DFT results

We ran r2SCAN on CaPd2In (Fm-3m) and found that its modulus of rigidity is 25 GPa and its tensile modulus is 68 GPa.

Experimentally, ZnO (zincite, P63mc) has a surface ionisation energy of 7.8 eV (film, nanostructure, nanocrystalline coating, surface not cleaned in vacuum, XPS valence band edge). When the (10-10) surface plane of hexagonal ZnO (zinc(II) oxide) (P63mc) (Zn2O2 termination above Zn3O3, from the bulk band edges) is calculated with r2SCAN, the E_vac − E_VBM is 6.13 eV.

We ran r²SCAN+rVV10 on KTaSe3 (P63mc) and found that its total magnetic moment per atom is 0.00 μ_B/atom.

We ran r²SCAN+rVV10 on a film of LiCl(100) on tetragonal ZrO2(001) and found that its ideal work of separation is 1.10 J/m^2, its shortest distance across the interface is 1.89 angstrom and its interfacial dipole shift is -0.818 eV.

When the (10-11) surface plane of rhombohedral CsMgH3 (R-3m) (Cs termination above H, from the bulk band edges) is calculated with r2SCAN, the surface EA is 0.88 eV.

When monoclinic TiSnO4 (P2/c) (1 + 1 superlattice) is calculated with HSE06+BSE, the binding energy Eb of the lowest-energy direct exciton is 0.722 eV, the energy of the lowest optically active exciton is 3.960 eV, the strong-absorption onset (α = 10 μm⁻¹) is 3.820 eV, the optical reflectance for 589 nm light is 16.04 % and the 589 nm refractive index is 2.336.

When monoclinic SrLa2Co3O9 (C2/c) is calculated with r²SCAN+U, the ratio of bulk modulus to shear modulus is 2.39, the longitudinal sound velocity is 6.13 km s⁻¹, the transverse acoustic velocity is 3.18 km s⁻¹, the mean acoustic wave velocity is 3.55 km s⁻¹, the Debye temperature TD is 466 K and the minimal lattice thermal conductivity (k_min) is 1.3 W m⁻¹ K⁻¹.

We ran r²SCAN+rVV10 on a film of CoAl2O4(111) on WSe2(0001) and found that its ideal work of separation is 0.292 J/m^2, its shortest distance across the interface is 2.70 angstrom and its interfacial dipole shift is 0.483 eV.

We ran rVV10 on CrOCl (Pmmn) and found that its spin moment at the Cr site is 2.35 Bohr magnetons.

We ran r2SCAN on orthorhombic MnVPt6Ni (Fmm2) (remark: doubtful) and found that its electronic DOS in a window of about ±0.2 eV centered on the Fermi energy is 0.735 states/eV per atom, its DOS spin polarization near EF is -36.88 % and its maximum spin magnetic moment on a single atom is 3.892 Bohr magnetons.

When the a-HfO2–largely disordered Zr3Ru interface, interfacial oxygen 2 nm⁻² is calculated with r2SCAN (remark: a learned potential made the glass; this method failed its lab check), the metal gate effective work function is 3.597 eV.

When Cd[B(OH)4]2·2H2O (P2/c) is calculated with r²SCAN + SOC, the spin splitting ΔEVB is 0.00 meV, the linear-in-k valence-band spin-splitting parameter is 0.00 eV Å, the energy separation of the spin-split conduction bands is 0.00 meV and the CB spin-splitting coefficient α is 0.00 eV Å.

We ran r2SCAN on neutral Cr on the Mn site in tetragonal Cr3MnGa2 (P4mm) (24-atom cell) and found that its average outward relaxation of the first-neighbor shell around the defect is 0.002 angstrom and its greatest distance moved by any host atom is 0.011 angstrom.

When NiIrSn2 (Pnnm) is calculated with r2SCAN, the ε″ (interband, 3 eV) is 9.3 and the ε″ (interband, 5 eV) is 11.

We ran r2SCAN on monoclinic CsRbBi2O4 (C2) and found that its effective mass of holes at 18° to the c-axis is 1.1 mₑ, its mh* along b is 4.3 mₑ and its hole effective mass mh* at 18° from the (100) normal is 9.4 mₑ.

When a film of CoGa3(100) on CaAg(001) is calculated with r²SCAN+rVV10, the ideal work of separation is 1.97 J/m^2, the shortest distance across the interface is 2.60 angstrom and the CPD is 1.23 eV.

When cubic ZrPdCuIn (F-43m) is calculated with PBEsol, the electronic DOS in a window of about ±0.2 eV centered on the Fermi energy is 0.382 states/eV per atom and the Fermi velocity averaged over the Fermi surface is 4.750 10⁵ m/s.

When monoclinic Ni7Sn8 (P2/m) is calculated with r2SCAN, the ⟨q_Bader⟩(Ni) is -0.38 e and the ⟨q_Bader⟩(Sn) is 0.33 e.

We ran r2SCAN on hexagonal BaPd5 (P6/mmm) and found that its mean vibrational wavenumber of the Ba sublattice is 86 1/cm and its mean vibrational wavenumber of the Pd sublattice is 126 1/cm.

We ran PBEsol on monoclinic HfSnO4 (P2/c) and found that its mean atomic volume is 13.9 A^3/atom.

When holes in CsAl(SO4)2 (P-3m1) is calculated with HSE06 + SOC, the Seebeck coefficient at 900 K and a carrier concentration of 1e+18 cm⁻³ is 860 μV K⁻¹, the Seebeck coefficient at 900 K and a carrier concentration of 1e+19 cm⁻³ is 662 μV K⁻¹, the Seebeck coefficient at 900 K and a carrier concentration of 1e+20 cm⁻³ is 464 μV K⁻¹ and the Seebeck coefficient at 900 K and a carrier concentration of 1e+21 cm⁻³ is 263 μV K⁻¹.

We ran HSEsol on Nb4CN2 (I-4m2) and found that its electronic DOS in a window of about ±0.2 eV centered on the Fermi energy is 0.356 states/eV per atom.

When a film of SrS(100) on RbHoSe2(0001) is calculated with r²SCAN+rVV10, the ideal work of separation is 0.17 J/m^2, the shortest distance across the interface is 3.53 angstrom and the interfacial dipole shift is 0.21 eV.

When orthorhombic MnAlGe (manganese aluminum germanide) (Pnma) is calculated with r2SCAN, the Ge 4p PDOS per atom integrated over occupied states is 2.9 and the centre of gravity of the occupied Ge 4p states with respect to the Fermi energy is -4.24 eV.